formula & symmetry & theory & result \\
\hline
C$_{15}$H$_{20}$N$_2$O$_2$ & C2 & r²SCAN+rVV10 & H–O nearest-neighbor distance 0.97 Å; H–N nearest-neighbor distance 1.01 Å; C–H nearest-neighbor distance 1.08 Å; C–O nearest-neighbor distance 1.27 Å; nearest-neighbour C–C distance 1.33 Å; C–N nearest-neighbor distance 1.36 Å \\
MgHf & P$\bar{3}$m1 & DFT (r2SCAN) & nearest-neighbour Hf–Hf distance 3.03 Å; nearest-neighbour Mg–Mg distance 3.19 Å \\
ordered Sr$_{0.5}$Ca$_{0.5}$Pd & P4/mmm & DFT (r2SCAN) & Ca–Pd nearest-neighbor distance 3.12 Å; Sr–Pd nearest-neighbor distance 3.12 Å \\
monoclinic UPd2Na2Se4 & C2/m & DFT (r2SCAN) & Pd–Se nearest-neighbor distance 2.49 Å; U–Se nearest-neighbor distance 2.79 Å; Na–Se nearest-neighbor distance 3.06 Å \\
Li4Ba3Bi4 & Immm & r²SCAN+rVV10 & nearest-neighbour Li–Li distance 3.00 Å; nearest-neighbour Bi–Bi distance 3.01 Å; Li–Bi nearest-neighbor distance 3.02 Å; Ba–Bi nearest-neighbor distance 3.49 Å; Li–Ba nearest-neighbor distance 3.57 Å \\
ScZrPdCu & F-43m & DFT (r2SCAN) & Sc–Cu nearest-neighbor distance 2.85 Å; Sc–Pd nearest-neighbor distance 2.85 Å; Zr–Pd nearest-neighbor distance 2.85 Å \\
Y4GeS3 & I4/mmm & DFT (r2SCAN) & Y–Ge nearest-neighbor distance 2.80 Å; Y–S nearest-neighbor distance 2.81 Å \\
C$_{20}$H$_{12}$B$_2$Br$_2$ & P2$_1$/c & r²SCAN+rVV10 & C–H nearest-neighbor distance 1.08 Å; nearest-neighbour C–C distance 1.37 Å; C–B nearest-neighbor distance 1.54 Å; B–Br nearest-neighbor distance 1.95 Å \\
Pd$_8$As$_2$Te & C2/m & DFT (r2SCAN) & Pd–As nearest-neighbor distance 2.44 Å; Pd–Te nearest-neighbor distance 2.73 Å \\
Zr3NbAl8 & R3m & DFT (r2SCAN) & nearest-neighbour Al–Al distance 2.62 Å; Zr–Al nearest-neighbor distance 3.04 Å; Nb–Al nearest-neighbor distance 3.07 Å \\
Nb3CoN & Cmcm & DFT (r2SCAN) & Nb–N nearest-neighbor distance 2.16 Å; Nb–Co nearest-neighbor distance 2.54 Å \\
La$_2$Ni$_4$PdGe$_3$ & P$\bar{4}$m2 & DFT (r2SCAN) & Ni–Ge nearest-neighbor distance 2.38 Å; Ni–Pd nearest-neighbor distance 2.49 Å; La–Ni nearest-neighbor distance 3.15 Å \\